Simulation summary

At the DFT (PBE) level, LiCaAuGe in F-43m, #216 shows a formation energy of -0.52 eV atom⁻¹.